DFT results

Calculations on monoclinic Cd1 Hg2 S2 Se1 (C2) with PET-OMat-S+D3(BJ) (machine-learned potential) yield a volume of the conventional unit cell (Z = 2) of 288.1 Å³ and a volume per atom of 24.01 Å³.
With r2SCAN, we obtain for tetragonal Au1 B2 Be4 Cu9 S20 Si4 (I-4) a volume of the conventional unit cell of 1301 Å³ and a number of formula units Z of 2.
With optB86b-vdW, we obtain for fcc Ni a volume of the conventional unit cell (4 atoms) of 42.50 Å³ and a volume per atom of 10.63 Å³.
With r2SCAN, we obtain for rhombohedral Al1 Li5 Mg1 Sn1 (R3m) a volume of the conventional unit cell (hexagonal axes, 24 atoms) of 431.5 Å³ and a volume per atom of 17.98 Å³.